* ScZr6N8 (space group Fm-3m, #225): r²SCAN total magnetic moment per formula unit 0.00 μB
* ferric niobate (space group Pnc2, #30): r²SCAN (remark: not the ground state) total spin moment per formula unit 5.00 μB
* LiGe2Te3 (space group Pnma, #62): r2SCAN+rVV10 magnetic moment per formula unit 0.00 μB
* CoNi2Cu2 (space group I4/mmm, #139): PBEsol (remark: other calculations of this phase find no net moment) magnetic moment 2.56 μB per formula unit
* UPu6O12 (space group R-3, #148): r²SCAN magnetic moment 30.00 μB per formula unit
* Ca2Si (space group Fm-3m): r²SCAN net magnetic moment 0.00 μB/formula unit
* molysite (iron trichloride): HSEsol (remark: not the ground state) total magnetic moment 5.0 μB per formula unit
* Li2Nb2Fe3CoP4 (space group P-42m): r²SCAN magnetic moment 0.00 μB/formula unit
* ReAu3Cu (space group C2/c, #15): HSE06 (remark: another spin order may be lower) net moment 2.55 μB/formula unit
* TaMnNi6 (space group P4/mmm): HSE06 magnetic moment per formula unit 5.34 μB
* SrMn2As2 (space group I4/mmm, #139): r²SCAN total magnetic moment 0.00 μB/formula unit
* NdTe2Se (space group Cmcm): optB86b-vdW (remark: 4f moments left out) magnetic moment 0.00 μB per formula unit